{"formula": "BeCu2GeTe4", "sg": "I-4", "xc": "r²SCAN+rVV10", "nearest neighbours (Be–Te) [Å]": 2.44, "nearest neighbours (Cu–Te) [Å]": 2.55, "nearest neighbours (Ge–Te) [Å]": 2.63}
{"formula": "Sr5MgGa4", "sg": "P4/mmm", "xc": "DFT (r2SCAN)", "elastic constant (C11) [GPa]": 48.4, "elastic constant (C12) [GPa]": 21.2, "elastic constant (C13) [GPa]": 21.8, "elastic constant (C33) [GPa]": 42.9, "elastic constant (C44) [GPa]": 31.0, "elastic constant (C66) [GPa]": 28.4}
{"formula": "Ca4AsTe2Br", "sg": "P2/m", "xc": "r²SCAN+rVV10", "hole mass (along b) [m_e]": 0.37, "hole mass (at 4° from [101]) [m_e]": 0.57, "hole mass (at 4° from [10−1]) [m_e]": 1.3}
{"formula": "Ba6Au3IBr2", "sg": "C2/m", "xc": "r²SCAN+rVV10", "electrons per atom (filled shells, Ba 5p)": 6.0, "band centre from the Fermi level (filled shells, Ba 5p) [eV]": -14.59, "electrons per atom (filled shells, Au 5d)": 9.8, "band centre from the Fermi level (filled shells, Au 5d) [eV]": -4.91, "electrons per atom (filled shells, I 5p)": 5.7, "band centre from the Fermi level (filled shells, I 5p) [eV]": -5.11}
{"formula": "AuAg4Te5", "sg": "I4/m", "xc": "r²SCAN+rVV10", "remark": "metallic, and in good metals electrons carry most of the heat", "bulk over shear modulus": 3.01, "longitudinal sound speed [km/s]": 3.28, "transverse sound speed [km/s]": 1.57, "mean sound speed [km/s]": 1.77, "Debye temperature [K]": 182, "minimum lattice thermal conductivity [W/(m K)]": 0.43}
{"formula": "CuMnHf2", "sg": "P4/mmm", "xc": "DFT (r2SCAN)", "interband ε2 (0.5 eV)": 86, "interband ε2 (0.75 eV)": 51, "interband ε2 (1 eV)": 29, "interband ε2 (1.25 eV)": 18, "interband ε2 (1.5 eV)": 16, "interband ε2 (2 eV)": 14}
{"formula": "Cu2SiSeS2", "sg": "Imm2", "case": "electron transport", "xc": "r²SCAN+SOC", "remark": "The undoped crystal's own electrons and holes change the coefficient by 10 μV/K or more up to 10¹⁸ per cm³ at 600 K and up to 10¹⁹ at 900 K, and the second set's often at heavier doping and lower temperature too. Those values hang on the gap, and on giving electrons and holes the same relaxation time. r2SCAN usually makes a gap too narrow. HSE06 gives these bands a gap of 1.26 eV", "Seebeck coefficient at 900 K (doping 1e+18 per cm³) [μV/K]": -205, "Seebeck coefficient at 900 K (doping 1e+19 per cm³) [μV/K]": -303, "Seebeck coefficient at 900 K (doping 1e+20 per cm³) [μV/K]": -249, "Seebeck coefficient at 900 K (doping 1e+21 per cm³) [μV/K]": -86}
{"formula": "BaHfAs2O8", "sg": "C2/m", "case": "hole transport", "xc": "r²SCAN+SOC", "Seebeck coefficient at 900 K (doping 1e+18 per cm³) [μV/K]": 833, "Seebeck coefficient at 900 K (doping 1e+19 per cm³) [μV/K]": 635, "Seebeck coefficient at 900 K (doping 1e+20 per cm³) [μV/K]": 437, "Seebeck coefficient at 900 K (doping 1e+21 per cm³) [μV/K]": 240}
{"formula": "HgLi2GeS2Se2", "sg": "C2", "xc": "DFT (r2SCAN)", "lowest optical phonon at the zone centre (negative if imaginary) [cm⁻¹]": 45.33}
{"formula": "TiCo7", "sg": "Fm-3m", "case": "(111) surface", "xc": "DFT (r2SCAN)", "remark": "on the TiCo3 side of (111), next to Ti", "barrier to splitting adsorbed CH4 in r2SCAN [eV]": 0.79, "barrier to splitting gaseous CH4 in r2SCAN [eV]": 0.587, "transition-state energy for splitting CH4 in r2SCAN [eV]": 0.59}
{"formula": "UYS4", "sg": "C2/m", "xc": "r²SCAN+rVV10", "mean electron mass [electron masses]": 12.00}
{"formula": "Zn2TeSe", "sg": "Cm", "case": "Se_i, in the growth that favours it most", "xc": "r²SCAN+rVV10 with HSE06 band edges", "formation energy with Fermi level in mid gap [eV]": 2.74}